First-principles data

* ZnNi₂WO₆ (R3): r2SCAN+U and HSE06 (remark: signs depend on the cell's orientation) piezo constant e11 0.38 C m⁻², piezo constant e14 -0.52 C m⁻², piezo constant e15 -1.22 C m⁻², piezo constant e22 -0.39 C m⁻², piezo constant e31 -2.90 C m⁻², piezo constant e33 -3.02 C m⁻²
* Y₂Sc₂O (P4/mmm): DFT (r2SCAN) computed electronic band gap 0.00 eV
* MgCoBO₄ (Pnma): hybrid DFT (HSE06) computed electronic band gap 4.40 eV
* Ti6SnPb (P-3), 3 + 3 superlattice: MACE-MPA-0 (machine-learned potential) formation energy from the elements -0.20 eV/atom
* PdSeS (P3m1): r2SCAN+rVV10 principal component of the electric field gradient at the selenium site 2.58 ×10²¹ V/m², EFG asymmetry parameter η at the Se site 0.00, principal component of the electric field gradient at the sulfur site 0.90 ×10²¹ V/m², EFG asymmetry parameter η at the S site 0.00, S quadrupolar coupling magnitude 1.51 MHz, highest nuclear quadrupole resonance frequency of sulfur 0.755 MHz
* Mg₂H₂O₃ (P3̄m1): DFT-LDA softest optical mode frequency at q = 0 (negative if unstable) 146.1 cm⁻¹
* Na₆PbI₈ (Fm3̄m): r2SCAN+rVV10 ΔE_hull 1 meV atom⁻¹, E_coh 2.76 eV/atom, ρ 4.31 g/cc, DFT+SOC formation energy -1.293 eV/atom
* SrAl₄O₇ (C2/c): DFT (r2SCAN) me* at 22° from a 0.42 m_e, effective mass of electrons along the crystallographic b axis 0.45 m_e, effective electron mass at 22° to the ab-plane normal 0.45 m_e